Simulation summary

crystal, symmetry, system, functional, remark, electron mobility (μe) in the PD [cm²/(V s)], hole mobility in the photodiode [cm²/(V s)]
hexagonal barium monoaluminate, P63, "wavelength: 193, thickness: 2000, diameter: 50, bias: 3, gap: HSE06, bands: semilocal", AMSET (on r2SCAN's bands), without piezoelectric scattering, 15.6, 0.4